Calculated properties

| Compound | Space group | Theory | Result |
|---|---|---|---|
| LiBiSe2 | Fd-3m | r2SCAN+rVV10 | absolute ratio of negative- to positive-Grüneisen mode contributions to thermal expansion at 300 K, calculated with r²SCAN 0.00 %; Eα² at 300 K (Young's modulus E, mean linear CTE α from dispersion-corrected r2SCAN) 50.8 J/(m³ K²) |
| Pt2TiO6 | P-31m | DFT (r2SCAN) | absolute ratio of negative- to positive-Grüneisen mode contributions to thermal expansion at 300 K, calculated with r²SCAN 0.00 %; fully quasi-harmonic mean linear thermal expansivity at T = 300 K computed with r2SCAN 5.4 ×10⁻⁶ K⁻¹ |